Calculated properties

Compound	Space group	System	Theory	Magnetic moment [μ_B/atom]
Cd₄Hg₃Te₆I₂	P3m1, trigonal	-	r²SCAN	0.00
Tc₂Y	Fd-3m, cubic	-	r²SCAN	0.00
AlCo₄Fe₂Ge	Amm2, orthorhombic	-	r²SCAN	1.38
Ni₈Sb(001) slab	I4/mmm, tetragonal	5.4 Å thick film	r²SCAN+rVV10	0.51
Co₂AsO₆	P-31m, trigonal	-	r²SCAN-L	0.11
CrAl₃O₆	Pc, monoclinic	-	r²SCAN+U	0.00
Gd2YNiPt2Sn3	Amm2	-	r²SCAN	0.00
Ru63Rh	Fmm2	-	r²SCAN	0.00
NpBaK₂F₈	I-4m2, tetragonal	-	r²SCAN+U	0.25
La5AgSi3	P-62m	-	r²SCAN	0.20
BaCaFe4O7	Cc	-	r²SCAN+U	0.00
Sn₂Sr₈Si	C2/m, monoclinic	-	r²SCAN	0.35